Simulation summary

VMoF<sub>6</sub> (R-3, rhombohedral), temperature: 300 K by r2SCAN+U -> lattice thermal conductivity within one 100 nm grain (a) 6.1 W/(m K), lattice thermal conductivity within one 100 nm grain (b) 6.1 W/(m K), lattice thermal conductivity within one 100 nm grain (c) 8.7 W/(m K)
Sb_Si substitutional impurity at the PtSi(001)∥Si(001) interface, 0.84×10¹⁴ cm⁻² by r2SCAN (remark: an idealized interface; this method failed its lab check) -> energy relative to the main interface site (in place of Si, in the interior of Si) 1.09 eV, energy relative to the main interface site (in place of Si, in the seventh atomic layer of Si) 0.85 eV, energy relative to the main interface site (in place of Si, in the third atomic layer of Si) 0.36 eV, energy relative to the main interface site (in place of Si, in the first atomic layer of Si) 0.00 eV, energy relative to the main interface site (in place of Si, in the interior of PtSi) 1.74 eV